Simulation summary

r2SCAN+U run on V3Sr2O9 [P2_1/c, No. 14] finished: hole mass (at 6° from the normal to the bc plane) = 36 m_e
DFT (r2SCAN) run on Rb2Nb(IO3)6 [R-3] finished: hole mass (in the ab plane) = 24 m_e, hole mass (along c) = 30 m_e
r2SCAN+U+rVV10 run on TiGaI4 [C2/m, No. 12] finished: hole mass (at 3° from c) = 0.22 m_e, hole mass (along b) = 0.37 m_e, hole mass (at 3° from the normal to the bc plane) = 1.2 m_e
DFT (r2SCAN) run on IrSm6O12 [R-3, No. 148] finished: hole mass (in the ab plane) = 4.8 m_e, hole mass (along c) = 7.7 m_e
r2SCAN+rVV10 run on K2NiF4-type CdRb2Cl4 finished: hole mass (in the ab plane) = 0.93 m_e, hole mass (along c) = 27 m_e
r2SCAN+rVV10 run on GaZn2CuTe4 [I-42m, No. 121] finished: hole mass (in the ab plane) = 0.48 m_e, hole mass (along c) = 0.50 m_e
r2SCAN+U+rVV10 run on TlMnAuCl6 [C2] finished: hole mass (at 8° from [10−1]) = 1.9 m_e, hole mass (along b) = 2.0 m_e, hole mass (at 8° from [101]) = 15 m_e
DFT (r2SCAN) run on Tl2ZrP2O8 [P-3, No. 147] finished: hole mass (in the ab plane) = 3.8 m_e, hole mass (along c) = 13 m_e
r2SCAN+rVV10 run on Ba3Te2S [Immm, No. 71] finished: hole mass (along a) = 0.37 m_e, hole mass (along c) = 0.79 m_e, hole mass (along b) = 1.2 m_e
DFT (r2SCAN) run on HfCuNaS3 [P2_1/m, No. 11] finished: hole mass (along b) = 0.44 m_e, hole mass (at 2° from [101]) = 2.6 m_e, hole mass (at 7° from [10−1]) = 50 m_e
DFT (r2SCAN) run on RhCoZr2As2 [Pm, No. 6] finished: hole mass (along b) = 0.55 m_e, hole mass (at 4° from a) = 0.69 m_e, hole mass (at 4° from the normal to the ab plane) = 4.3 m_e
DFT (r2SCAN) run on SnBaGeO5 [C2/c, No. 15] finished: hole mass (at 11° from [10−1]) = 1.5 m_e, hole mass (at 8° from [101]) = 4.4 m_e, hole mass (along b) = 21 m_e